DFT results

| compound | space group | theory | remark | result |
|---|---|---|---|---|
| monoclinic ScAu2NiO6 | No. 15 | HSE06 | - | size of the largest magnetic moment inside any nickel atomic sphere 1.58 μ_B; size of the largest magnetic moment inside any oxygen atomic sphere 0.26 μ_B |
| BaMg2MnH8 | P42/mmc | HSE06 | - | size of the largest magnetic moment inside any manganese atomic sphere 0.78 μ_B |
| tetragonal TaIrMgO6 | No. 102 | HSE06 | - | size of the largest magnetic moment inside any iridium atomic sphere 0.87 μ_B; size of the largest magnetic moment inside any oxygen atomic sphere 0.14 μ_B |
| tetragonal CoCdNa2O4 | No. 82 | HSE06 | - | size of the largest magnetic moment inside any cobalt atomic sphere 2.23 μ_B; size of the largest magnetic moment inside any oxygen atomic sphere 0.11 μ_B |
| Fe3Cr2P6TeO24 | R3 | HSE06 | - | size of the largest magnetic moment inside any iron atomic sphere 4.04 μ_B; size of the largest magnetic moment inside any chromium atomic sphere 2.54 μ_B |
| RbKRhF6 | P3m1 | HSE06 | - | size of the largest magnetic moment inside any rhodium atomic sphere 0.63 μ_B |
| orthorhombic Mn2SrO4 | No. 57 | HSE06 | - | size of the largest magnetic moment inside any manganese atomic sphere 3.28 μ_B |
| V2Br3Cl | C2/m | HSE06 | - | size of the largest magnetic moment inside any vanadium atomic sphere 2.51 μ_B |
| orthorhombic Ta8Cr3O24 | No. 44 | HSE06 | - | size of the largest magnetic moment inside any chromium atomic sphere 2.63 μ_B; size of the largest magnetic moment inside any tantalum atomic sphere 0.13 μ_B |
| triclinic CrAg2Cl6 | No. 2 | HSE06 | - | size of the largest magnetic moment inside any chromium atomic sphere 2.75 μ_B; size of the largest magnetic moment inside any silver atomic sphere 0.20 μ_B; size of the largest magnetic moment inside any chlorine atomic sphere 0.11 μ_B |
| rhombohedral CoCaF6 | No. 148 | HSE06 | - | size of the largest magnetic moment inside any cobalt atomic sphere 0.92 μ_B |
| Rb2CuBr2Cl2 | Cmce | HSE06 | - | size of the largest magnetic moment inside any copper atomic sphere 0.62 μ_B |
| triclinic V6CuO15 | No. 2 | HSE06 | - | size of the largest magnetic moment inside any vanadium atomic sphere 0.67 μ_B |
| KUSiO5 | C2/c | HSE06 | - | size of the largest magnetic moment inside any uranium atomic sphere 0.87 μ_B |
| Cs2MnAuCl6 | I4/mmm | HSE06 | - | size of the largest magnetic moment inside any manganese atomic sphere 4.28 μ_B; size of the largest magnetic moment inside any gold atomic sphere 0.39 μ_B |
| monoclinic Mn3Li2GeO8 | No. 12 | HSE06 | - | size of the largest magnetic moment inside any manganese atomic sphere 3.35 μ_B |
| AgRuO4 | I-4 | HSE06 | - | size of the largest magnetic moment inside any ruthenium atomic sphere 0.38 μ_B |
| rhombohedral ScMn3Cs2F12 | No. 166 | HSE06 | - | size of the largest magnetic moment inside any manganese atomic sphere 3.96 μ_B |
| Mg2ZnMnO4 | I-42m | HSE06 | - | size of the largest magnetic moment inside any manganese atomic sphere 4.05 μ_B |
| triclinic Cd2CuAgF8 | No. 2 | HSE06 | - | size of the largest magnetic moment inside any copper atomic sphere 0.81 μ_B; size of the largest magnetic moment inside any silver atomic sphere 0.63 μ_B |
| monoclinic C10H6Cl6CuN2 | No. 15 | HSE06 | - | size of the largest magnetic moment inside any copper atomic sphere 0.67 μ_B |
| hexagonal SrB3F12 | No. 176 | HSE06 | - | size of the largest magnetic moment inside any fluorine atomic sphere 0.16 μ_B |
| tetragonal CuSr2N2 | No. 139 | HSE06 | - | size of the largest magnetic moment inside any nitrogen atomic sphere 0.31 μ_B; size of the largest magnetic moment inside any copper atomic sphere 0.23 μ_B |
| TlAg2MoBr8 | P-1 | HSE06 | - | size of the largest magnetic moment inside any molybdenum atomic sphere 2.22 μ_B |
| orthorhombic CrMgF5 | No. 19 | HSE06 | - | size of the largest magnetic moment inside any chromium atomic sphere 2.38 μ_B |
| tetragonal Cu3Bi2Ca2Sr2O10 | No. 139 | HSE06 | - | size of the largest magnetic moment inside any copper atomic sphere 0.62 μ_B |
| monoclinic PaCoAcO5 | No. 15 | HSE06 | - | size of the largest magnetic moment inside any cobalt atomic sphere 2.50 μ_B |
| Na2CdAcF8 | Pmmm | HSE06 | - | size of the largest magnetic moment inside any fluorine atomic sphere 0.48 μ_B |
| monoclinic FeTlRb2F6 | No. 14 | HSE06 | - | size of the largest magnetic moment inside any iron atomic sphere 4.12 μ_B |
| rhombohedral UZn2CsCl8 | No. 148 | HSE06 | - | size of the largest magnetic moment inside any uranium atomic sphere 2.73 μ_B |
| K2NaCu2Br6 | C2/m | HSE06 | - | size of the largest magnetic moment inside any copper atomic sphere 0.29 μ_B |
| Mn2SmO5 mullite | - | HSE06 | 4f moments left out | size of the largest magnetic moment inside any manganese atomic sphere 3.28 μ_B |